At the DFT (r2SCAN) level, orthorhombic Zn₅Cu₂Ba (Immm) shows a shear modulus of 20.5 GPa, a Young's modulus E of 53.8 GPa, a ν of 0.32, a density of 6.66 g/cm³, a bulk modulus B of 46.2 GPa and a universal anisotropy factor A_U of 0.55. At the r2SCAN+rVV10 level, RbCaZnCl5 (C2/c) shows an energy separation between the two highest valence bands of 0.00 eV. At the DFT (r2SCAN) level, monoclinic ordered KIn₀.₇₅Al₀.₂₅P (Pm) shows a density of 3.19 g/cm³, an energy above the convex hull of competing phases of 36 meV per atom and a cohesive energy of the solid of 2.86 eV atom⁻¹. According to DFT (r2SCAN), Fe5Co3 (P4/mmm) has an unscreened Drude plasma energy of 6.27 eV, a minimum Drude plasma frequency over polarization directions of 6.21 eV, a ħω of the lowest plasmon of 6.97 eV, a plasmonic FOM (−Re ε/Im ε) at 633 nm of 0.01, a solar absorptance α_s (opaque) of 38 % and a T_lum (film thickness 10 nm) of 23 %.